Q: What does PET-OMAD-S (machine-learned potential) give for tetragonal GaYN2 (space group P-4m2)?
A: The volume of the conventional unit cell (Z = 1) is 57.72 Å³ and the volume per atom is 14.43 Å³.

Task: estimate the DFT (r2SCAN) result for CuBC4N4 (space group P-43m).
Answer: unit-cell volume (Z = 1) 156.2 Å³ and volume per atom 15.62 Å³

Task: estimate the PET-MAD-S 1.6 (machine-learned potential) result for monoclinic Cs3Fr3H2Cl4 (space group C2/m).
Answer: unit-cell volume 967.5 Å³ and number of atoms in the cell 24

Task: estimate the DFT-PBEsol result for orthorhombic InGaPBi (space group Pmm2).
Answer: volume of the conventional unit cell (Z = 1) 112.7 Å³

Q: What does r2SCAN+rVV10 give for rhombohedral K5As2 (space group R-3m)?
A: The conventional cell volume (hexagonal axes, Z = 6) is 1463 Å³.

Task: estimate the r2SCAN+D4 result for V(NH3)O2F (space group Pc).
Answer: unit cell volume 140.3 Å³ and number of atoms in the cell 16

Q: What does MACE-MPA-0 (machine-learned potential) give for hexagonal AlYMg (space group P6_3/mmc)?
A: The cell volume is 140.6 Å³ and the number of atoms in the cell is 6.

Q: What does DFT-PBEsol give for MgSiTe3 (space group P-1)?
A: The cell volume is 279.8 Å³ and the number of formula units Z is 2.

Q: What does SOGGA give for MgZrF6 (space group Fm-3m)?
A: The volume of the unit cell is 507.1 Å³ and the number of atoms in the cell is 32.

Q: What does DFT-PBEsol give for tetragonal Al2In3N5 (space group I-4m2)?
A: The unit cell volume (20 atoms) is 265.6 Å³ and the volume per atom is 13.28 Å³.

Q: What does SevenNet-l3i5 (machine-learned potential) give for TiIrGe (space group Pnma)?
A: The volume of the conventional unit cell is 186.8 Å³ and the number of atoms in the cell is 12.

Q: What does HISS give for rhombohedral GaFe3Mn2S8 (space group R-3m) (remark: doubtful)?
A: The unit cell volume (hexagonal axes) is 738.4 Å³ and the number of atoms in the cell is 42.